Computed values

GGA-PBEsol run on kesterite CZTSe finished: frequency of the lowest Γ-point optical mode (negative values denote imaginary frequencies) = 58.90 cm-1, mean phonon thermal conductivity κph at a temperature of 300 K = 7.507 W/mK, 300 K lattice thermal conductivity (LTC) transverse to the c axis = 7.490 W/mK, c-axis phonon thermal conductivity κph at T = 300 K = 7.540 W/mK, mean phonon thermal conductivity κph at 300 K, excluding phonon-isotope scattering = 7.610 W/mK; vs experiment: thermal conductivity = 3.2 W/(m K)
r²SCAN+rVV10 run on C8H6F3N5O2 (P-1) finished: occupation n_2p per C atom = 2.4, occupied C 2p band center relative to the valence band maximum = -5.19 eV, occupation n_1s per H atom = 0.6, occupied H 1s band center relative to the valence band maximum = -6.27 eV, occupation n_2p per O atom = 4.7, occupied O 2p band center relative to the valence band maximum = -2.45 eV
HSE run on cadmium telluride (CdTe), Cl-vacancy pair (Cl_Te–V_Te) finished: metastable trap level Et − Ev (2+/3+) = 1.12 eV, metastable trap depth Ec − Et (2+/3+) = 0.40 eV
r²SCAN run on rhombohedral Al4C3 (R-3m) finished: Fröhlich αe = 0.61, Fröhlich polaron binding energy for electrons = 53.6 meV, large-polaron mass m_pol (electrons) = 0.402 mₑ, dimensionless Fröhlich parameter α (holes) = 1.24, binding energy of the large hole polaron = 109.5 meV, hole large-polaron effective mass = 2.458 mₑ